Simulation summary

Formula & Symmetry & Case & Theory & Margin for making hydrogen at pH 7 by HSE06 [eV] & Margin for making oxygen at pH 7 by HSE06 [eV] & Limiting margin for splitting neutral water by HSE06 at the most stable face [eV] \\
\hline
InS & P6_3/mmc & (0001) face & band alignment (HSE06, as a correction to r²SCAN+rVV10) & -0.44 & 0.91 & -0.44 \\